CrMnCo4 [C2/m] was studied in r2SCAN, where its energy above hull equals 159 meV/atom, its cohesive energy equals 4.19 eV/atom, its states at Fermi level equals 0.59 per eV per atom, its unenhanced Sommerfeld coefficient equals 8.28 mJ/(mol K²) and its density equals 8.13 g/cm³.

Ba5Al9 [R-3m] was studied in r2SCAN, where its energy above hull equals 21 meV/atom, its cohesive energy equals 3.31 eV/atom, its states at Fermi level equals 0.35 per eV per atom, its unenhanced Sommerfeld coefficient equals 11.5 mJ/(mol K²) and its density equals 3.94 g/cm³.

Ca3Cu4Ge4 [Immm] was studied in r2SCAN, where its energy above hull equals 40 meV/atom, its cohesive energy equals 3.82 eV/atom, its states at Fermi level equals 0.44 per eV per atom, its unenhanced Sommerfeld coefficient equals 11.4 mJ/(mol K²) and its density equals 5.57 g/cm³.

Y2Co2Sn [Cmmm] was studied in r2SCAN, where its energy above hull equals 87 meV/atom, its cohesive energy equals 4.61 eV/atom, its states at Fermi level equals 0.33 per eV per atom, its unenhanced Sommerfeld coefficient equals 3.90 mJ/(mol K²), its density equals 6.58 g/cm³ and its formation energy with spin-orbit coupling equals -0.416 eV/atom.